Calculated properties

Crystal  Space group  Case  Method  Remark  Result
LaFe$_{3}$(BO$_{3}$)$_{4}$  No. 155  -  Boltzmann equation in r2SCAN+U  -  relative contribution of phonon coherences to the lattice thermal conductivity at 300 K (BTE, r2SCAN+U) 13.07 %; r2SCAN+U average phonon linewidth-to-frequency ratio at 300 K 2.0 %
LiBeN2H5F4  Pna21  S on F's site, site 4a at 0.2 0.89 0.8  HSE  -  transition level (+1/-1) above E$_{v}$ 3.20 eV; transition level (+1/-1) below E$_{c}$ 4.33 eV
MgIn$_{2}$SnTe$_{4}$  No. 121  -  r2SCAN+rVV10  -  formation energy per atom -0.4 eV per atom
SnPb$_{5}$S$_{2}$Se$_{4}$  No. 12  -  r²SCAN  -  formation energy per atom -0.6 eV per atom
GeS  No. 129  (100)-oriented surface, terminated by a half-occupied layer of GeS, with GeS beneath  r2SCAN+rVV10  -  shift of the outer Ge atoms toward the vacuum, relative to the slab midplane 0.02 Å; shift of the outer S atoms toward the vacuum, relative to the slab midplane 0.07 Å
CuCoCrO4  P4122  -  r2SCAN+U  -  stiffness matrix element C$_{11}$ 356 GPa; stiffness matrix element C$_{12}$ 172 GPa; stiffness matrix element C$_{13}$ 148 GPa; stiffness matrix element C$_{33}$ 202 GPa; stiffness matrix element C$_{44}$ 88.0 GPa; stiffness matrix element C$_{66}$ 87.5 GPa
Y$_{3}$ONSe$_{2}$  No. 12  T = 300 K  r²SCAN  -  ω at 50% κ$_{ph}$ accumulation (100 nm grains) 87 cm-1; ω at 90% κ$_{ph}$ accumulation (100 nm grains) 190 cm-1
BaMg$_{2}$Sn$_{2}$  No. 129  p-type conduction  r2SCAN + SOC  The undoped crystal's own electrons and holes change the coefficient by 10 μV/K or more up to 10²¹ per cm³ at 300 K, up to 10²¹ at 600 K and up to 10²¹ at 900 K, and the second set's often at heavier doping and lower temperature too. Those values, of which some even have their sign reversed, hang on the overlap, and on giving electrons and holes the same relaxation time. r2SCAN can close a real gap. HSE06 gives these bands no gap  Seebeck coefficient S at T = 600 K and doping concentration 1e+20 cm⁻³ 2 uV/K; Seebeck coefficient S at T = 600 K and doping concentration 1e+21 cm⁻³ -15 uV/K